Compound	Symmetry	Case	Theory	Result
intermetallic Mg$_5$Ag$_6$Au	#71	-	r2SCAN	volume 18 A^3/atom
CsV$_3$O$_8$ (cesium vanadium oxide)	#11	at 600 K	r2SCAN	lattice thermal conductivity along the a axis within a single 100 nm grain 1.4 W/(m·K); lattice thermal conductivity κ$_L$ of an individual 100 nm crystallite along the b axis 1.4 W/(m·K); phonon thermal conductivity in the c direction inside one 100 nm grain 0.54 W/(m·K)
Sc3RhO6	R-3	-	r2SCAN	shear modulus of elasticity 72.5 GPa; Young's modulus 193 GPa; negative ratio of transverse to axial strain 0.33; mass density 4.77 g/cc; bulk modulus (K) 194 GPa; elastic anisotropy index Aᵁ 0.16
Ge2SeTe	P21/m	-	r2SCAN+rVV10	length of lattice vector a 4.359 Å; unit-cell edge length b 4.035 Å; lattice constant c 11.85 Å; mass density 5.686 g/cc; mean nearest-neighbour distance 2.625 Å; lattice parameter β (conventional cell) 99.65 °